Calculated properties

We ran r2SCAN+DMFT at 600 K with a fixed double counting on the iron boride FeB$_{3}$ in C2/m and found that its minimum of the magnetic-ion character at the VBM and at the CBM (DMFT, 0 if gapless or if the gap is set by a wide band) is 0.00 % and its electronic heat capacity coefficient by DMFT is 10.4 mJ/(mol K²).
When Hf2FeAl in P4/mmm is calculated with PBEsol+DMFT, the Sommerfeld constant is 17.584 mJ/(mol K²).
We ran r2SCAN+rVV10 on the potassium copper gold chloride K$_{3}$CuAu$_{2}$Cl$_{9}$ in P$\bar{3}$m1 and found that its energy above the convex hull is 45 meV per atom, its cohesion energy is 3.01 eV per atom, its electronic density of states at the Fermi level N(E$_{F}$) is 0.17 per eV per atom, its band-structure Sommerfeld coefficient γ$_{band}$ is 6.1 mJ/(mol K²), its density is 4.09 g/cm³ and its formation energy E$_{f}$ calculated with spin–orbit coupling (SOC) is -1.255 eV per atom.
When Er6Cu16Al7 in Fm-3m is calculated with DFT (r2SCAN), the heat capacity at 50 K and constant volume is 209 J/(mol K), the heat capacity at 100 K and constant volume is 458 J/(mol K), the heat capacity at 200 K and constant volume is 629 J/(mol K), the heat capacity at 298 K and constant volume is 679 J/(mol K), the heat capacity at 600 K and constant volume is 710 J/(mol K) and the heat capacity at 1000 K and constant volume is 719 J/(mol K).
We ran PBEsol+DMFT on the (111) face of magnesium rhodium carbide Mg$_{2}$Rh$_{6}$C in Fm$\bar{3}$m (d$_{slab}$ = 4.5 Å) and found that its Sommerfeld constant is 36.648 mJ/(mol K²).
When the compound Pd$_{2}$Ga is calculated with DFT (r2SCAN), the volume change vs. the unreacted elements is -10.68 %, the enthalpy of formation is -189.42 kJ/mol and the energy relative to competing phases is -10.05 kJ/mol.
We ran DFT (r2SCAN) on the Pd-Cu-Au compound PdCu$_{3}$Au$_{2}$ in Cmmm and found that its energy above the convex hull is 12 meV per atom, its cohesion energy is 3.87 eV per atom, its electronic density of states at the Fermi level N(E$_{F}$) is 0.25 per eV per atom, its band-structure Sommerfeld coefficient γ$_{band}$ is 3.48 mJ/(mol K²), its density is 13.61 g/cm³ and its formation energy E$_{f}$ calculated with spin–orbit coupling (SOC) is -0.113 eV per atom.
When Ag6MnGeS8 in F-43m is calculated with DFT (r2SCAN), the energy above the convex hull is 82 meV per atom, the cohesion energy is 3.24 eV per atom, the electronic density of states at the Fermi level N(E$_{F}$) is 0.48 per eV per atom, the band-structure Sommerfeld coefficient γ$_{band}$ is 18.1 mJ/(mol K²) and the density is 4.86 g/cm³.
We ran DFT (r2SCAN) on ZnBeS2 in Cm and found that its heat capacity at 50 K and constant volume is 13.6 J/(mol K), its heat capacity at 100 K and constant volume is 36.0 J/(mol K), its heat capacity at 200 K and constant volume is 67.6 J/(mol K), its heat capacity at 298 K and constant volume is 82.0 J/(mol K), its heat capacity at 600 K and constant volume is 94.4 J/(mol K) and its heat capacity at 1000 K and constant volume is 98.0 J/(mol K).
We ran PBEsol+DMFT on the Pt-Co-Ni compound PtCo$_{4}$Ni$_{3}$ in Pmm2 ((010) biaxial strain, ε = +2%) and found that its Sommerfeld constant is 161.36 mJ/(mol K²).
When ordered Mg$_{0.75}$Cd$_{0.25}$Te in P$\bar{4}$m2 is calculated with r2SCAN+rVV10, harmonic, the maximum phonon frequency (r2SCAN) is 288 1/cm, the vibrational entropy S$_{vib}$ at 298 K (r2SCAN) is 80.4 J/(mol K), the frequency of the leading phonon instability in r²SCAN (negative, 0 if no mode is unstable) is 0 1/cm, the single-axis r.m.s. atomic displacement √⟨u²⟩ of Te at T = 0 K (r2SCAN meta-GGA) is 0.044 Å, the Te phonon band center from r2SCAN is 97 1/cm and the Te-sublattice mean force constant at the r2SCAN level is 97 N/m.
We ran DFT (r2SCAN) on Sc3Ni6P5 in Pmmn and found that its energy above the convex hull is 26 meV per atom, its cohesion energy is 5.10 eV per atom, its electronic density of states at the Fermi level N(E$_{F}$) is 0.54 per eV per atom, its band-structure Sommerfeld coefficient γ$_{band}$ is 17.6 mJ/(mol K²) and its density is 5.80 g/cm³.
We ran DFT-PBEsol on Ba2ZrPdO6 in Fm-3m and found that its lowest zone-centre optic mode frequency (negative when imaginary) is 117.2 1/cm, its linear CTE α$_{avg}$ (300 K) is 8.055 ×10⁻⁶ K⁻¹, its mode-averaged Grüneisen parameter at T = 300 K is 1.618, its heat capacity at constant pressure (300 K) is 205.1 J/(mol K), its entropy S at T = 298.15 K is 227.0 J/(mol K) and its birefringence (n$_{e}$ − n$_{o}$) is 0.000.
We ran DFT-PBEsol on the Ti-Pd-Au compound Ti$_{6}$PdAu in Pm$\bar{3}$ and found that its lowest zone-centre optic mode frequency (negative when imaginary) is 121.5 1/cm, its linear CTE α$_{avg}$ (300 K) is 9.322 ×10⁻⁶ K⁻¹, its mode-averaged Grüneisen parameter at T = 300 K is 1.675, its heat capacity at constant pressure (300 K) is 195.52 J/(mol K) and its entropy S at T = 298.15 K is 251.84 J/(mol K).
When Ni3S4 (Fd-3m) is measured, the heat capacity is 164.8 J/(mol K) (298 K). We ran DFT (r2SCAN) on polydymite (Ni$_{3}$S$_{4}$) and found that its heat capacity at 50 K and constant volume is 19.6 J/(mol K), its heat capacity at 100 K and constant volume is 70.0 J/(mol K), its heat capacity at 200 K and constant volume is 130.9 J/(mol K), its heat capacity at 298 K and constant volume is 152.6 J/(mol K), its heat capacity at 600 K and constant volume is 168.7 J/(mol K) and its heat capacity at 1000 K and constant volume is 172.2 J/(mol K).
When the yttrium tin selenide YSn$_{2}$Se$_{4}$ in Cmcm is calculated with r2SCAN+rVV10, the energy above the convex hull is 96 meV per atom, the cohesion energy is 4.14 eV per atom, the electronic density of states at the Fermi level N(E$_{F}$) is 0.35 per eV per atom, the band-structure Sommerfeld coefficient γ$_{band}$ is 5.88 mJ/(mol K²), the density is 5.81 g/cm³ and the formation energy E$_{f}$ calculated with spin–orbit coupling (SOC) is -0.980 eV per atom.
When PbCd2SSe2 in P-3m1 is calculated with DFT-PBEsol, the lowest zone-centre optic mode frequency (negative when imaginary) is 56.96 1/cm, the linear CTE α$_{avg}$ (300 K) is 19.87 ×10⁻⁶ K⁻¹, the linear thermal expansion coefficient perpendicular to the c axis at 300 K is 18.65 ×10⁻⁶ K⁻¹, the α$_{c}$ at 300 K is 22.30 ×10⁻⁶ K⁻¹, the mode-averaged Grüneisen parameter at T = 300 K is 2.357 and the heat capacity at constant pressure (300 K) is 152.04 J/(mol K).
We ran r2SCAN+rVV10 on In4GaBi3 in C2/m and found that its energy above the convex hull is 91 meV per atom, its cohesion energy is 2.60 eV per atom, its electronic density of states at the Fermi level N(E$_{F}$) is 0.43 per eV per atom, its band-structure Sommerfeld coefficient γ$_{band}$ is 8.16 mJ/(mol K²), its density is 8.57 g/cm³ and its formation energy E$_{f}$ calculated with spin–orbit coupling (SOC) is 0.059 eV per atom.
When a slab cut parallel to the (001) plane of Nb-Cu compound Nb$_{2}$Cu (thickness ~9 Å, Zr replacing the outermost Nb atoms) is calculated with PBEsol+DMFT, the Sommerfeld constant is 7.272 mJ/(mol K²).
We ran DFT (r2SCAN) on ordered Sn$_{0.25}$Ge$_{0.25}$Si$_{0.5}$ in I$\bar{4}$2d and found that its heat capacity at 50 K and constant volume is 5.7 J/(mol K), its heat capacity at 100 K and constant volume is 11.7 J/(mol K), its heat capacity at 200 K and constant volume is 19.0 J/(mol K), its heat capacity at 298 K and constant volume is 21.9 J/(mol K), its heat capacity at 600 K and constant volume is 24.1 J/(mol K) and its heat capacity at 1000 K and constant volume is 24.6 J/(mol K).
We ran DFT (r2SCAN) on the Mg-Ta-Pd compound Mg$_{3}$TaPd$_{12}$ in P4/mmm and found that its energy above the convex hull is 19 meV per atom, its cohesion energy is 4.39 eV per atom, its electronic density of states at the Fermi level N(E$_{F}$) is 0.82 per eV per atom, its band-structure Sommerfeld coefficient γ$_{band}$ is 31.0 mJ/(mol K²), its density is 10.45 g/cm³ and its formation energy E$_{f}$ calculated with spin–orbit coupling (SOC) is -0.493 eV per atom.
We ran DFT (r2SCAN) on the Eu-Cu compound EuCu in Pm$\bar{3}$m and found that its energy above the convex hull is 77 meV per atom, its cohesion energy is 3.08 eV per atom, its electronic density of states at the Fermi level N(E$_{F}$) is 1.03 per eV per atom, its band-structure Sommerfeld coefficient γ$_{band}$ is 4.84 mJ/(mol K²) and its density is 7.64 g/cm³.
When D019 Fe$_{3}$Ga ((0001) biaxial strain, ε = +1.5%) is calculated with PBEsol+DMFT, the Sommerfeld constant is 92.68 mJ/(mol K²).
When the Ti-Zn compound TiZn$_{6}$ in R$\bar{3}$m is calculated with PBEsol+DMFT, the Sommerfeld constant is 9.793 mJ/(mol K²).
We ran DFT (r2SCAN) on the ytterbium ruthenium silicide YbRu$_{2}$Si$_{2}$ in I4/mmm and found that its energy above the convex hull is 0.0 meV per atom, its cohesion energy is 5.66 eV per atom, its electronic density of states at the Fermi level N(E$_{F}$) is 1.16 per eV per atom, its band-structure Sommerfeld coefficient γ$_{band}$ is 13.70 mJ/(mol K²), its density is 8.66 g/cm³ and its formation energy E$_{f}$ calculated with spin–orbit coupling (SOC) is -0.877 eV per atom.
When HfP$_{2}$S$_{6}$ in P4$_{2}$/m is calculated with DFT (r2SCAN), the heat capacity at 50 K and constant volume is 49.5 J/(mol K), the heat capacity at 100 K and constant volume is 104.4 J/(mol K), the heat capacity at 200 K and constant volume is 162.0 J/(mol K), the heat capacity at 298 K and constant volume is 189.0 J/(mol K), the heat capacity at 600 K and constant volume is 214.2 J/(mol K) and the heat capacity at 1000 K and constant volume is 220.5 J/(mol K).
When the Zr-Ta-Zn compound Zr$_{6}$TaZn$_{5}$ in Immm is calculated with DFT (r2SCAN), the energy above the convex hull is 48 meV per atom, the cohesion energy is 4.34 eV per atom, the electronic density of states at the Fermi level N(E$_{F}$) is 0.96 per eV per atom, the band-structure Sommerfeld coefficient γ$_{band}$ is 27.1 mJ/(mol K²), the density is 7.77 g/cm³ and the formation energy E$_{f}$ calculated with spin–orbit coupling (SOC) is -0.221 eV per atom.
In the lab, ZnWO4 (P2/c) shows a standard entropy of 130 J/(mol K) (298 K). When ZnWO4 in C2/c is calculated with r2SCAN+rVV10, the phonon contribution to the entropy (T = 50 K) is 10.8 J/(mol K), the phonon contribution to the entropy (T = 100 K) is 34.8 J/(mol K), the phonon contribution to the entropy (T = 200 K) is 82.2 J/(mol K), the phonon contribution to the entropy (T = 298 K) is 121.8 J/(mol K), the phonon contribution to the entropy (T = 600 K) is 209.4 J/(mol K) and the phonon contribution to the entropy (T = 1000 K) is 281.4 J/(mol K).
We ran PBEsol+DMFT on the (010) surface of V3B4 in Immm (4.5 Å film) and found that its Sommerfeld constant is 19.845 mJ/(mol K²).
When the Ti-Ni-Pt compound Ti$_{2}$NiPt in Pmmn is calculated with DFT (r2SCAN), the energy above the convex hull is 45 meV per atom, the cohesion energy is 5.61 eV per atom, the electronic density of states at the Fermi level N(E$_{F}$) is 0.42 per eV per atom, the band-structure Sommerfeld coefficient γ$_{band}$ is 3.96 mJ/(mol K²), the density is 9.73 g/cm³ and the formation energy E$_{f}$ calculated with spin–orbit coupling (SOC) is -0.689 eV per atom.
We ran PBEsol+DMFT on Ni5GaSi in P4/mmm and found that its Sommerfeld constant is 13.937 mJ/(mol K²).
We ran DFT (r2SCAN) on the Sr-Cu-Ga-Al compound Sr$_{2}$Cu$_{4}$Ga$_{3}$Al in P$\bar{4}$m2 and found that its energy above the convex hull is 71 meV per atom, its cohesion energy is 3.43 eV per atom, its electronic density of states at the Fermi level N(E$_{F}$) is 0.48 per eV per atom, its band-structure Sommerfeld coefficient γ$_{band}$ is 11.2 mJ/(mol K²) and its density is 5.88 g/cm³.